Computed values

Li2CdGeO4 (Pmn2_1)
functional: r2SCAN+rVV10
unit-cell volume: 183.0 Å³
number of atoms in the cell: 16
volume per atom: 11.44 Å³

TiNb2Al9 (Fmmm)
functional: PET-OMat-S (machine-learned potential)
cell volume V: 766.6 Å³
number of atoms in the cell: 48

Hf4FeN2 (Cmcm)
functional: r2SCAN
cell volume: 404.9 Å³
number of formula units Z: 4

RbNaMgCdBi2 (Pmm2)
functional: PBEsol
unit cell volume: 197.8 Å³
number of formula units Z: 1

LuZnPO (R-3m)
functional: r2SCAN+D3(BJ)
cell volume (hexagonal axes, Z = 6): 372.1 Å³

LiBaZnF6 (P312)
functional: PET-MAD-S 1.6 (machine-learned potential)
conventional cell volume: 131.3 Å³
number of formula units Z: 1

MgSeO4 (I-4)
functional: MACE-MPA-0 (machine-learned potential)
unit cell volume: 235.2 Å³
number of atoms in the cell: 12

Nb4CN (Cmmm)
functional: MS1
conventional cell volume: 166.4 Å³
number of formula units Z: 2